DFT results

According to r²SCAN, triclinic BAsO₃ in P1 has a magnetic moment per formula unit of 0.00 μB.

According to r²SCAN, hexagonal Mn₅Ge₃B in P6₃/mcm has a total magnetic moment per formula unit of 13.20 μB.